First-principles data

## Tl2PbSnF6 in P1
DFT-r2SCAN results
formation energy relative to the convex hull: 25 meV/atom
E_coh: 3.79 eV/atom
volumetric mass density: 7.00 g cm⁻³
formation enthalpy with spin-orbit coupling: -2.165 eV/atom

## Fe₃Al₂Si₃(101̄) surface in P1̄, top layer FeAl, then Si, from the bulk band edges
DFT-HSE06 results
VBM depth below vacuum: 4.2 eV

## Cs3KNp2Te6 in C2/m
r2SCAN+rVV10 results
K-site Vzz: 0.94 ×10²¹ V/m²
η of the EFG at K: 0.37
size of the K NMR quadrupolar coupling CQ: 1.37 MHz
max. NQR freq. (K): 0.700 MHz

## KEuCuH₄ in P2₁/m
DFT-r2SCAN results
formation energy relative to the convex hull: 0.0 meV/atom
E_coh: 2.74 eV/atom
volumetric mass density: 3.95 g cm⁻³